Calculated properties

Calculations on the 193Ir Mössbauer parameters of hexagonal Y6IrTe2 [P-62m] with r2SCAN+rVV10 yield an iridium isomer shift referenced to metallic iridium of 2.34 mm/s.
Calculations on the 193Ir Mössbauer spectrum of SmIrGe2 [Immm] with DFT (r2SCAN) yield an iridium isomer shift referenced to metallic iridium of 0.13 mm/s.